r²SCAN run on Ti2GeSi3 [C2221], interstitial F atom (F_i) finished: binding energy Eb of one inserted F atom = 0.66 eV, volume change on inserting one F atom = 15.1 Å³, total magnetic moment of the cell with one extra F atom relative to the pristine cell = 0.00 Bohr magnetons